r2SCAN+rVV10 shifted to the HSE06 gap gives CsK2Cu3As2 (space group R-3m) a refractive index in the long-wavelength limit of 2.63, an electronic contribution to the dielectric constant of 6.93, an optical constant n at 589 nm of 3.20, a Δn(λ → ∞) of 0.127, a refractive-index anisotropy at 589 nm of 0.446 and a direct absorption edge (α = 1 μm⁻¹) of 1.95 eV.
r2SCAN shifted to the HSE06 gap gives monoclinic Bi<sub>2</sub>MgO<sub>4</sub> (space group C2/m) a refractive index in the long-wavelength limit of 2.21, an electronic contribution to the dielectric constant of 4.88, an optical constant n at 589 nm of 2.29, a Δn(λ → ∞) of 0.124, a refractive-index anisotropy at 589 nm of 0.132 and an Abbe number of 20.
r2SCAN+rVV10 shifted to the HSE06 gap gives Cs4AsH (space group C2/c) a refractive index in the long-wavelength limit of 2.51, an electronic contribution to the dielectric constant of 6.28, an optical constant n at 589 nm of 2.77, a Δn(λ → ∞) of 0.107, a refractive-index anisotropy at 589 nm of 0.093 and a direct absorption edge (α = 1 μm⁻¹) of 1.46 eV.
r2SCAN shifted to the HSE06 gap gives trigonal Rb<sub>2</sub>IrF<sub>6</sub> (space group P-3m1) a refractive index in the long-wavelength limit of 1.59, an electronic contribution to the dielectric constant of 2.52, an optical constant n at 589 nm of 1.65, a Δn(λ → ∞) of 0.037, a refractive-index anisotropy at 589 nm of 0.102 and a direct absorption edge (α = 1 μm⁻¹) of 2.21 eV.
r2SCAN+rVV10 shifted to the HSE06 gap predicts that orthorhombic CsTiS<sub>2</sub> (space group Ama2) has a refractive index in the long-wavelength limit of 2.03, an electronic contribution to the dielectric constant of 4.13, an optical constant n at 589 nm of 2.18, a Δn(λ → ∞) of 0.407, a refractive-index anisotropy at 589 nm of 0.545 and a direct absorption edge (α = 1 μm⁻¹) of 2.41 eV.
r2SCAN+rVV10 shifted to the HSE06 gap gives hexagonal Na<sub>3</sub>Sr<sub>3</sub>GaAs<sub>4</sub> (space group P6<sub>3</sub>mc) a refractive index in the long-wavelength limit of 2.76, an electronic contribution to the dielectric constant of 7.63, an optical constant n at 589 nm of 3.17, a Δn(λ → ∞) of 0.052, a refractive-index anisotropy at 589 nm of 0.039 and a direct absorption edge (α = 1 μm⁻¹) of 1.29 eV.
r2SCAN+rVV10 shifted to the HSE06 gap predicts that monoclinic Na3Sm2TmSe6 (space group C2/m) has a refractive index in the long-wavelength limit of 2.38, an electronic contribution to the dielectric constant of 5.66, an optical constant n at 589 nm of 2.54, a Δn(λ → ∞) of 0.137, a refractive-index anisotropy at 589 nm of 0.186 and an Abbe number of 11.
r2SCAN shifted to the HSE06 gap predicts that monoclinic Ca<sub>2</sub>LaPaN<sub>4</sub> (space group P2/m) has a refractive index in the long-wavelength limit of 2.55, an electronic contribution to the dielectric constant of 6.50, an optical constant n at 589 nm of 2.79, a Δn(λ → ∞) of 0.195, a refractive-index anisotropy at 589 nm of 0.231 and a direct absorption edge (α = 1 μm⁻¹) of 2.34 eV.
r2SCAN shifted to the HSE06 gap predicts that orthorhombic SmTbS<sub>3</sub> (space group Pnma) has a refractive index in the long-wavelength limit of 2.65, an electronic contribution to the dielectric constant of 7.00, an optical constant n at 589 nm of 2.87, a Δn(λ → ∞) of 0.034, a refractive-index anisotropy at 589 nm of 0.031 and a direct absorption edge (α = 1 μm⁻¹) of 2.04 eV.
r2SCAN+rVV10 shifted to the HSE06 gap predicts that rhombohedral Eu<sub>2</sub>TeI<sub>2</sub> (space group R-3m) has a refractive index in the long-wavelength limit of 2.20, an electronic contribution to the dielectric constant of 4.86, an optical constant n at 589 nm of 2.65, a Δn(λ → ∞) of 0.124, a refractive-index anisotropy at 589 nm of 0.458 and a direct absorption edge (α = 1 μm⁻¹) of 2.24 eV.
r2SCAN+rVV10 shifted to the HSE06 gap gives triclinic TlPdH<sub>2</sub>Cl<sub>8</sub> (space group P-1) a refractive index in the long-wavelength limit of 2.03, an electronic contribution to the dielectric constant of 4.14, an optical constant n at 589 nm of 2.28, a Δn(λ → ∞) of 0.203, a refractive-index anisotropy at 589 nm of 0.536 and a direct absorption edge (α = 1 μm⁻¹) of 2.14 eV.
r2SCAN shifted to the HSE06 gap + SOC predicts that trigonal RbNaPb<sub>2</sub>As<sub>2</sub> (space group P3m1) has a refractive index in the long-wavelength limit of 3.59, an electronic contribution to the dielectric constant of 12.9, an optical constant n at 589 nm of 3.88, a Δn(λ → ∞) of 0.531, a refractive-index anisotropy at 589 nm of 1.150 and a direct absorption edge (α = 1 μm⁻¹) of 0.43 eV.
r2SCAN shifted to the HSE06 gap predicts that tetragonal LaOSe (space group I4/mmm) has a refractive index in the long-wavelength limit of 2.29, an electronic contribution to the dielectric constant of 5.23, an optical constant n at 589 nm of 2.42, a Δn(λ → ∞) of 0.224, a refractive-index anisotropy at 589 nm of 0.245 and a direct absorption edge (α = 1 μm⁻¹) of 2.79 eV.
r2SCAN shifted to the HSE06 gap gives rhombohedral YAcBi<sub>2</sub>O<sub>6</sub> (space group R3) a refractive index in the long-wavelength limit of 2.20, an electronic contribution to the dielectric constant of 4.85, an optical constant n at 589 nm of 2.28, a Δn(λ → ∞) of 0.017, a refractive-index anisotropy at 589 nm of 0.023 and an Abbe number of 21.
r2SCAN shifted to the HSE06 gap predicts that monoclinic TlGdW<sub>2</sub>O<sub>8</sub> (space group C2/c) has a refractive index in the long-wavelength limit of 2.23, an electronic contribution to the dielectric constant of 4.98, an optical constant n at 589 nm of 2.30, a Δn(λ → ∞) of 0.065, a refractive-index anisotropy at 589 nm of 0.071 and an Abbe number of 24.
r2SCAN shifted to the HSE06 gap predicts that tetragonal Fr<sub>2</sub>AsOF<sub>5</sub> (space group I4mm) has a refractive index in the long-wavelength limit of 1.51, an electronic contribution to the dielectric constant of 2.28, an optical constant n at 589 nm of 1.52, a Δn(λ → ∞) of 0.016, a refractive-index anisotropy at 589 nm of 0.016 and an Abbe number of 72.